{"formula": "AlBN₂", "sg": "P3m1", "xc": "PBEsol", "min. optical phonon freq. at Γ (imag. as negative) [cm-1]": 301.5, "mean phonon thermal conductivity κph at a temperature of 300 K [W/(m·K)]": 31.79, "basal-plane (⊥ c) lattice thermal conductivity at T = 300 K [W/(m·K)]": 26.49, "κL along the c axis at 300 K [W/(m·K)]": 42.41, "lattice thermal conductivity (κxx + κyy + κzz)/3 at 300 K with one isotope per element [W/(m·K)]": 32.08}